r²SCAN+rVV10 run on orthorhombic rubidium osmium tantalum oxide (RbOsTaO6) [Imma, #74] finished: average volume per atom = 15.0 Å³ per atom
DFT (PBE) run on rhombohedral intermetallic Hf2MnCo3 [R-3m, #166] finished: ρ = 11.74 g/cc, formation energy ΔEcp relative to the most competing phases = -18 meV atom⁻¹, energy of cohesion = 5.65 eV per atom, D(EF) = 1.26 per eV per atom